Ca2SnBi2 in P63/mmc | r2SCAN+rVV10 | volume of the conventional unit cell: 319.9 Å³ | number of formula units Z: 2
Ag₂CdGeSSe₃ in Cm, no. 8 | r2SCAN | unit cell volume (Z = 2): 408.1 Å³ | volume per atom: 25.50 Å³
CrO₆ScTi₂ in R3, no. 146 | r2SCAN (remark: doubtful) | unit cell volume (hexagonal axes): 318.2 Å³ | number of atoms in the cell: 30
hexagonal close-packed Y | BEEF-vdW | cell volume: 65.16 Å³ | number of atoms in the cell: 2
Sn2CGe in P3m1 | PBEsol | cell volume V (Z = 2): 160.9 Å³ | volume per atom: 20.11 Å³
SrCa2Mg3O6 in C2/m | HSE06 | cell volume V: 294.3 Å³ | number of atoms in the cell: 24
GaSiGe2C3N in Pm | r2SCAN | cell volume V (Z = 1): 90.97 Å³
Cd₅Cu in P4/mmm, no. 123 | PET-OMAD-S (machine-learned potential) | unit-cell volume (Z = 1): 113.0 Å³ | volume per atom: 18.84 Å³
CuBiO2 in P4mm | PBE+D3(BJ) | unit-cell volume: 56.71 Å³ | number of formula units Z: 1
BiFO in I4mm, no. 107 | PBE | unit cell volume: 587.9 Å³ | number of atoms in the cell: 36 | volume per atom: 16.33 Å³
Ag9GaSn2 in P-3m1 | PBEsol | cell volume V (12 atoms): 211.7 Å³
ClF₅SnTl₂ in I4mm, no. 107 | r2SCAN+rVV10 | cell volume (Z = 2): 341.6 Å³ | volume per atom: 18.98 Å³
ScAu8Ga2 in P-1 | PBEsol | unit cell volume: 186.1 Å³ | number of formula units Z: 1
As₄GeMg₂Pb in I-4, no. 82 | WC | conventional cell volume: 436.3 Å³ | number of atoms in the cell: 16
FeN₂ in Pnnm, no. 58 | PBEsol | unit cell volume (Z = 2): 44.12 Å³
Ni₇Y₂ in R-3m, no. 166 | MACE-MPA-0 (machine-learned potential) | volume of the unit cell (hexagonal axes): 769.5 Å³ | number of atoms in the cell: 54 | volume per atom: 14.25 Å³
ordered Li₃Sb₀.₅As₀.₅ in P4/mmm, no. 123 | PET-OMat-S+D3(BJ) (machine-learned potential) | volume of the unit cell: 116.4 Å³ | number of atoms in the cell: 8
ScAlN2 in I41/amd | LDA | unit cell volume: 154.0 Å³ | number of formula units Z: 4
BaSr4Nb4O15 in P3m1 | r2SCAN | conventional cell volume (Z = 1): 326.4 Å³
Ta6Al7 in R-3m | optPBE-vdW | unit cell volume (hexagonal axes, 39 atoms): 639.4 Å³
AlBIn₂N₄ in Pm, no. 6 | r2SCAN | unit cell volume: 90.98 Å³ | number of formula units Z: 1
Mo₄S₃₅ in P-1, no. 2 | r2SCAN+D4 | unit cell volume: 1719 Å³ | number of formula units Z: 2
O₂Ti in P3₁21, no. 152 | revPBE (remark: doubtful: this method may have relaxed the cell to another structure than the given one) | cell volume (9 atoms): 166.1 Å³
CrNaO₂ in C2/m, no. 12 | PET-OMat-S+D3(BJ) (machine-learned potential) | unit cell volume (8 atoms): 83.54 Å³ | volume per atom: 10.44 Å³
MgBe2Zn2Te5 in R3m | PET-OMAD-S (machine-learned potential) | unit cell volume (hexagonal axes, Z = 3): 796.9 Å³
BaGaInMg₂ in Fmm2, no. 42 | PBEsol | cell volume V (20 atoms): 540.0 Å³
BaO₈Pb₅Zr in Immm, no. 71 | MACE-MPA-0 (machine-learned potential) | cell volume (Z = 2): 578.1 Å³
Mg₃O₁₂Si₃Tb₂ in I4₁/acd, no. 142 | r2SCAN | conventional cell volume (Z = 8): 1709 Å³
BeMnSiO4 in Pc | r2SCAN+U | unit cell volume (Z = 2): 154.7 Å³
L12 AuPd₃ in Pm-3m, no. 221 | r2SCAN | conventional cell volume (4 atoms): 62.38 Å³
GaN₂Sc in Cm, no. 8 | PET-OMAD-S (machine-learned potential) | cell volume V: 297.3 Å³ | number of formula units Z: 6
CsCl-type CoFe | PET-OMat-S (machine-learned potential) | cell volume V (Z = 1): 22.96 Å³